With r²SCAN + spin-orbit coupling, we obtain for holes in Se2O5 in P2_1/c, No. 14 a maximum power factor per unit relaxation time (PF/τ) at 300 K of 7.2 ×10¹⁰ W/(m K² s), a maximum power factor per unit relaxation time (PF/τ) at 600 K of 11 ×10¹⁰ W/(m K² s) and a maximum power factor per unit relaxation time (PF/τ) at 900 K of 12 ×10¹⁰ W/(m K² s).
Calculations on holes in BaGeB2Se6 in P1, No. 1 with r²SCAN + spin-orbit coupling yield a maximum power factor per unit relaxation time (PF/τ) at 300 K of 15 ×10¹⁰ W/(m K² s), a maximum power factor per unit relaxation time (PF/τ) at 600 K of 26 ×10¹⁰ W/(m K² s) and a maximum power factor per unit relaxation time (PF/τ) at 900 K of 27 ×10¹⁰ W/(m K² s).